Calculated properties

* ytterbium(II) iodide (YbI2) [#164]: r2SCAN+rVV10 single-axis rms displacement u_rms (Yb, 298 K) 0.145 Å, single-axis rms displacement u_rms (I, 298 K) 0.145 Å